First-principles data

* CdBr3 in C2: HSE06 (remark: doubtful: it relaxed to a cell whose proportions differ from the given one's by over 8%) unit cell volume 661.3 Å³, number of formula units Z 4
* AgRh2Si in P4/mmm: rSCAN unit cell volume 56.88 Å³, number of atoms in the cell 4
* MoCo$_7$ in P$\bar{6}$m2, #187: EAM (force field) unit cell volume (8 atoms) 93.72 Å³
* Mg$_5$Au in P4/mmm, #123: MS-B86bl unit cell volume 130.0 Å³, number of atoms in the cell 6, volume per atom 21.66 Å³
* MgGa$_2$ in P6$_3$/mmc, #194: r²SCAN unit cell volume (Z = 2) 110.2 Å³
* CaAuAs in P-6m2: r²SCAN unit cell volume (Z = 1) 68.23 Å³
* Sc$_3$CdN in Pm$\bar{3}$m, #221: r²SCAN unit cell volume (Z = 1) 88.40 Å³, volume per atom 17.68 Å³
* Ca$_2$ZrRh$_3$ in Cmmm, #65: r²SCAN unit cell volume (Z = 4) 454.3 Å³
* Zr$_2$Co$_2$Sn in Cmmm, #65: r²SCAN unit cell volume 174.2 Å³, number of formula units Z 2
* Hf2CS2 in P-3m1: r²SCAN unit cell volume 92.95 Å³, number of formula units Z 1
* Hg$_{16}$CdBe$_{15}$Te$_{32}$ in I$\bar{4}$, #82: HSEsol unit cell volume 3523 Å³, number of atoms in the cell 128, volume per atom 27.52 Å³
* yttrium(III) iodide (YI$_3$) in C2/m, #12: MACE-MPA-0+D3(BJ) (machine-learned potential) unit cell volume 673.3 Å³, number of formula units Z 4